DFT results

Compound	Space group	Case	Functional	Remark	Result
orcelite (Ni₅As₂)	-	-	DFT-r2SCAN	-	density of states at the Fermi energy 0.46 per eV per atom
LaYCu₄Sn₄	P4mm	-	DFT-r2SCAN	-	unscreened intraband plasma energy 4.38 eV; minimum principal-axis bare plasma energy ħω_p,min 3.51 eV; lowest plasmon energy 13.22 eV; solar absorptivity of the opaque material 41 %; VLT (10 nm film) 23 %; spectral extent of optical hyperbolicity 0.00 eV
KNaAuBi	P21/m	-	DFT-HSE06	-	calculated smallest direct band-gap energy Eg,dir 1.26 eV; calculated Eg^SOC 0.64 eV; calculated minimum direct band gap with spin-orbit coupling 0.89 eV
Sc2S	P4/nmm	+0.75% biaxial strain in the (100) plane	DFT-PBEsol	without LO-TO splitting	highest phonon wavenumber at q = 0 (without LO–TO splitting) 369 cm-1
ordered Mg₀.₅Cd₀.₂₅Zn₀.₂₅S	I-42m	V(Zn) center	r²SCAN with HSE06 band edges	further charges may be stable	triple donor level (3+/2+) above Ev 0.02 eV; triple donor level (3+/2+) below Ec 3.44 eV; transition level (2+/0) above Ev 0.82 eV; transition level (2+/0) below Ec 2.64 eV; double acceptor level (−/2−) above Ev 1.95 eV; double acceptor level (−/2−) below Ec 1.51 eV
NbNi₅Zn₂	I4/mmm	-	DFT-r2SCAN	-	average QTAIM charge of Nb 1.28 e; average QTAIM charge of Ni -0.34 e; average QTAIM charge of Zn 0.20 e
Y₃SbAs₂	P-3m1	-	r²SCAN+rVV10	-	wavelength of the dip in reflectivity 720 nm; R at the reflectance dip 35 %
V₆RhCu	Pm-3	neutral Vac(Rh) center, 32-atom supercell, referenced to the pure elements	DFT-PBEsol	-	E_form 4.54 eV
GdPSeS₃	P-1	-	r²SCAN+rVV10 shifted to the HSE06 gap	-	refractive index at 589 nm at 22° to the c axis 2.36; RI at 589 nm (vibration direction 32° from b) 2.51; RI at 589 nm (vibration direction 21° from a) 2.57
Ca₃Ta₄O₁₂	R32	-	DFT-r2SCAN	-	formation energy from the elements -3.18 eV atom⁻¹
BaPbCr2O5	P21	-	r²SCAN+U	-	formation energy from the elements -2.23 eV atom⁻¹
diamond cubic Si	Fd-3m	Ga(Si)–Ga(Si) center	DFT-HSE06	shallow levels aren't counted	upper limit of the stable charge-state range 0 e; lowest stable charge state -2 e